{"formula": "Na2Ce2Br7", "sg": "Imm2", "xc": "r2SCAN+U", "net magnetization [μB per atom]": 0.27}
{"formula": "Cu1 Er1 Pb1", "sg": "P6₃mc", "xc": "DFT-r2SCAN", "remark": "4f moments left out", "net magnetization [μB per atom]": 0.00}
{"formula": "Co10 Pd5 Rh1", "sg": "C222", "xc": "DFT-PBEsol", "remark": "doubtful", "net magnetization [μB per atom]": 1.26}
{"formula": "Fe5 Nb4 Sc1", "sg": "P4/mmm", "case": "+1.2% [100] uniaxial strain", "xc": "vdW-DF2", "net magnetization [μB per atom]": 0.28}
{"formula": "C₁₄H₂₆Mo₂N₃NaO₁₇", "sg": "P1", "xc": "r2SCAN+U+rVV10", "net magnetization [μB per atom]": 0.00}
{"formula": "Cu2 Ir1 Zn1", "sg": "R3m", "xc": "DFT-r2SCAN", "net magnetization [μB per atom]": 0.00}
{"formula": "Ca2 K3 O6 Ru1", "sg": "C2/m", "xc": "DFT-r2SCAN", "net magnetization [μB per atom]": 0.00}
{"formula": "Ba2 O9 P2 V1", "sg": "C2/c", "xc": "r2SCAN+U", "net magnetization [μB per atom]": 0.07}
{"formula": "Ir1 Sc4 Te1", "sg": "Pnma", "xc": "r2SCAN+rVV10", "net magnetization [μB per atom]": 0.00}
{"formula": "Bi1 Se5 Sr2 Y1", "sg": "C2/m", "xc": "r2SCAN+rVV10", "net magnetization [μB per atom]": 0.00}
{"formula": "As4 Cd1 Ga2 Si1", "sg": "I-42m", "xc": "r2SCAN+rVV10", "net magnetization [μB per atom]": 0.00}
{"formula": "C3 Nb1 P2 Ta3", "sg": "P2/m", "xc": "DFT-r2SCAN", "net magnetization [μB per atom]": 0.00}